| crystal | space group | case | lab value | method | harmonic phonon heat capacity at 298 K calculated with a machine-learned potential [J/(mol K)] |
|---|---|---|---|---|---|
| AgBr | P63/mmc, #194 | element: Ag | AgBr (Fm-3m): heat capacity 52.4 J/(mol K) (298 K) | a learned potential, harmonic, at constant volume, on a structure that the potential relaxed and DFT didn't | 49.2 |